First-principles data

- SrCa8As6 (space group R-3): r2SCAN+rVV10 and r2SCAN hole Fröhlich coupling constant 1.57, Eb (hole polaron) 43 meV, hole polaron effective mass 0.94 m₀, mean polar LO phonon energy 27 meV